r2SCAN+rVV10 predicts that the (121) face of orthorhombic Li4Ba3Bi4 (space group Immm, orthorhombic) (Li-terminated, with Bi beneath) has a surface energy γ of 0.60 J/m^2.
HSEsol gives tetragonal MgYZn2Ga (space group I-4m2, tetragonal) (remark: without LO-TO splitting) a maximum zone-center phonon frequency (no LO-TO splitting) of 278 cm⁻¹.
r²SCAN gives LiCu6Al6 (space group Immm) a mean atomic volume of 13.8 Å³/atom.
r²SCAN gives orthorhombic La2IrPtZn4 (space group Amm2, orthorhombic) a N(EF) with SOC of 0.45 per eV per atom and an atomisation energy per atom including spin-orbit effects of 3.79 eV atom⁻¹.